First-principles data

When Mo3ReS8 (P-6m2) is calculated with r2SCAN+D3(BJ)-ATM (remark: another spin order may be lower), the net moment per formula unit is 0.88 μB.
When PaTl₂I₂Cl₄ (C2/m) is calculated with r2SCAN+rVV10, the net moment per formula unit is 1.00 μB.